{"formula": "NiPd3Al4", "sg": "P4/mmm", "xc": "r²SCAN", "ωp [eV]": 7.40, "rms band velocity at the Fermi level [×10⁵ m/s]": 9.40, "ρ0λ product [×10⁻¹⁶ Ω m²]": 8.59, "smallest principal plasma frequency [eV]": 6.99, "maximum Drude plasma frequency [eV]": 7.60, "resistivity–mean free path product along the best axis [×10⁻¹⁶ Ω m²]": 8.09}